Calculated properties

| Formula | Space group | Theory | Remark | Result |
|---|---|---|---|---|
| Au2O3I | R-3m | DFT (PBEsol) | - | conventional cell volume (hexagonal axes, Z = 6) 610.0 Å³ |
| LiH₅TeO₆ | P1 | r2SCAN+rVV10 | - | conventional cell volume (13 atoms) 103.7 Å³ |
| Ni5Ge2Si3 | P4/mmm | r2SCAN meta-GGA | - | conventional cell volume 117.6 Å³; number of atoms in the cell 10; volume per atom 11.76 Å³ |
| Cs₃H(SH)₂ | C2 | r2SCAN meta-GGA | - | conventional cell volume (Z = 2) 446.1 Å³ |
| MnCo₄Al₅ | R3̄m | r2SCAN meta-GGA | - | conventional cell volume (hexagonal axes) 357.6 Å³; number of atoms in the cell 30 |
| BeMg₂ZnSeTe₃ | Amm2 | PET-MAD-S 1.6 (machine-learned potential) | - | conventional cell volume 444.0 Å³; number of formula units Z 2 |
| Hf | R-3m | DFT (PBEsol) | - | conventional cell volume (hexagonal axes, 9 atoms) 194.3 Å³ |
| LuYMn₄ | F4̄3m | r2SCAN meta-GGA | - | conventional cell volume 469.4 Å³; number of formula units Z 4; volume per atom 19.56 Å³ |
| niobium dicarbide | P6/mmm | DFT-LDA | - | conventional cell volume (3 atoms) 25.37 Å³ |
| Ba₂SrSb₂ | P3̄m1 | vdW-DF2 | - | conventional cell volume (5 atoms) 230.7 Å³ |
| CuAlF₄ | P2₁/c | HSE06 hybrid DFT | - | conventional cell volume (12 atoms) 161.6 Å³; volume per atom 13.47 Å³ |
| PbZnS₂ | P6̄m2 | DFT-LDA | - | conventional cell volume (8 atoms) 208.5 Å³ |
| HfZr₂GeO₈ | Pmm2 | MACE-MPA-0 (machine-learned potential) | - | conventional cell volume 136.1 Å³; number of atoms in the cell 12 |
| MnCoNi2Te8 | C2/m | rVV10 | not the ground state | conventional cell volume 592.6 Å³; number of atoms in the cell 24; volume per atom 24.69 Å³ |
| LiTl₂AsS₄ | Fddd | r2SCAN+rVV10 | - | conventional cell volume 1659 Å³; number of atoms in the cell 64 |
| TiPt₃Li₂ | Cmmm | DFT-LDA | - | conventional cell volume 158.4 Å³; number of formula units Z 2 |
| Hf₃TiC₂N₂ | R3̄m | r2SCAN meta-GGA | - | conventional cell volume (hexagonal axes) 276.7 Å³; number of formula units Z 3 |
| GdGaO3 | Pnma | HSE06 hybrid DFT | - | conventional cell volume (20 atoms) 224.4 Å³; volume per atom 11.22 Å³ |
| Ti₂Si₃C₃Sn₂ | R3m | MACE-MPA-0 (machine-learned potential) | - | conventional cell volume (hexagonal axes) 468.8 Å³; number of atoms in the cell 30 |
| BaHfAs₂O₈ | C2/m | SevenNet-0+D3(BJ) (machine-learned potential) | - | conventional cell volume 383.6 Å³; number of atoms in the cell 24 |
| BaSi₃ | P2₁/m | r2SCAN+rVV10 | - | conventional cell volume (Z = 2) 193.0 Å³; volume per atom 24.12 Å³ |
| Li2InGaTe4 | I-42m | r2SCANh | - | conventional cell volume 498.1 Å³; number of atoms in the cell 16; volume per atom 31.13 Å³ |
| LiMg₂FeO₄ | I4/mmm | r2SCAN+U | - | conventional cell volume (16 atoms) 145.3 Å³ |
| PtTi₈Ge₁₆O₄₇ | P1 | HSE06 hybrid DFT | - | conventional cell volume 932.4 Å³; number of atoms in the cell 72 |